DFT results

| formula | symmetry | experiment | method | remark | result |
|---|---|---|---|---|---|
| tetragonal FrAgO | #139 | - | r2SCAN+rVV10 | - | energy above the convex hull 0.0 meV per atom; calculated density 7.03 g cm⁻³; energy of formation including the spin-orbit interaction -0.842 eV/atom |
| orthorhombic Tl2SnTe3 | #62 | density = 7.6 g/cm³ (orthorhombic, calculated from lattice parameters, X-ray density) | r2SCAN+rVV10 | - | energy above the convex hull 0.0 meV per atom; E_coh per atom 2.93 eV/atom; calculated density 7.44 g cm⁻³; energy of formation including the spin-orbit interaction -0.273 eV/atom |
| Cs2TlTiOF5 | I4mm | - | DFT (r2SCAN) | - | energy above the convex hull 0.0 meV per atom; E_coh per atom 4.60 eV/atom; calculated density 5.32 g cm⁻³; energy of formation including the spin-orbit interaction -3.047 eV/atom |
| cubic KSrCoH6 | #216 | - | DFT (r2SCAN) | - | energy above the convex hull 0.0 meV per atom; E_coh per atom 2.84 eV/atom; calculated density 2.97 g cm⁻³ |
| monoclinic KCuSeBr6 | #5 | - | r2SCAN+rVV10 | - | energy above the convex hull 109 meV per atom; E_coh per atom 2.41 eV/atom; calculated density 3.93 g cm⁻³ |
| monoclinic C19H17ClO | #4 | - | r2SCAN+rVV10 | - | energy above the convex hull 232 meV per atom; E_coh per atom 5.02 eV/atom; calculated density 1.34 g cm⁻³ |
| monoclinic IrH7F12 | #12 | - | r2SCAN+rVV10 | - | energy above the convex hull 6 meV per atom; E_coh per atom 3.39 eV/atom; calculated density 3.63 g cm⁻³; energy of formation including the spin-orbit interaction -1.665 eV/atom |
| orthorhombic Na2AuP | #63 | - | DFT (r2SCAN) | - | energy above the convex hull 0.0 meV per atom; E_coh per atom 2.81 eV/atom; calculated density 5.33 g cm⁻³; energy of formation including the spin-orbit interaction -0.576 eV/atom |
| rhombohedral RbNa2Cu3As2 | #166 | - | DFT (r2SCAN) | - | energy above the convex hull 0.0 meV per atom; E_coh per atom 2.94 eV/atom; calculated density 4.54 g cm⁻³ |
| rhombohedral CsK2PuF6 | #146 | - | DFT (r2SCAN) | - | energy above the convex hull 47 meV per atom; E_coh per atom 4.49 eV/atom; calculated density 4.25 g cm⁻³; energy of formation including the spin-orbit interaction -3.385 eV/atom |
| rhombohedral LiSm2FeO6 | #148 | - | r2SCAN+U | 4f levels left out | energy above the convex hull 8 meV per atom; calculated density 7.15 g cm⁻³; total mag. moment w/o 4f contribution 0.00 μB per formula unit |
| triclinic nickel orthophosphate (Ni3(PO4)2) | #2 | - | r2SCAN+U | - | energy above the convex hull 52 meV per atom; calculated density 4.28 g cm⁻³ |
| tetragonal CaZnCl4 | #88 | - | DFT (r2SCAN) | - | energy above the convex hull 14 meV per atom; E_coh per atom 3.50 eV/atom; calculated density 2.93 g cm⁻³ |
| monoclinic Na2CaOsO6 | #14 | - | DFT (r2SCAN) | - | energy above the convex hull 0.0 meV per atom; E_coh per atom 4.75 eV/atom; calculated density 4.91 g cm⁻³; energy of formation including the spin-orbit interaction -1.806 eV/atom |
| CsNbO3 | P-1 | - | DFT (r2SCAN) | - | energy above the convex hull 0.0 meV per atom; E_coh per atom 5.86 eV/atom; calculated density 4.76 g cm⁻³ |
| monoclinic AgAuSe | #9 | - | r2SCAN+rVV10 | - | energy above the convex hull 78 meV per atom; E_coh per atom 3.26 eV/atom; calculated density 8.59 g cm⁻³; energy of formation including the spin-orbit interaction -0.019 eV/atom |